TiSi2 on an O-terminated diamond (001) substrate / DFT (r2SCAN) / specific interface energy γi: -3.97 J m⁻²
Hf3Si2 on a Si (001) substrate, with Pd segregation / DFT (r2SCAN) / specific interface energy γi: 0.74 J m⁻²
Pb on a Ga2AsSb (001) substrate / DFT (r2SCAN) / specific interface energy γi: 0.51 J m⁻²
TaAl3 on a H-terminated diamond (001) substrate / DFT (r2SCAN) / specific interface energy γi: 1.95 J m⁻²
TiN on a Si (001) substrate / DFT (r2SCAN) / specific interface energy γi: 2.17 J m⁻²
Au2Bi on a 6H-SiC (0001) substrate / DFT (r2SCAN) / specific interface energy γi: 1.12 J m⁻²
Re on a SiGe (110) substrate / DFT (r2SCAN) / specific interface energy γi: 1.07 J m⁻²
Y5Si3 on a Si (001) substrate, with P segregation / DFT (r2SCAN) / specific interface energy γi: -0.04 J m⁻²